First-principles data

[r²SCAN+SOC] C₁₂H₂₄MnN₁₀O₈ [P1̄, #2]: spin magnetisation = 0.12 T
[r²SCAN+SOC] CoMg₄Sn [Immm, #71]: spin magnetisation = 0.10 T
[r²SCAN+SOC] CoHf₂Nb [P4/mmm, #123]: spin magnetisation = 0.15 T
[r²SCAN+SOC] As₄Cr₃Rh [P2/m, #10]: spin magnetisation = 0.30 T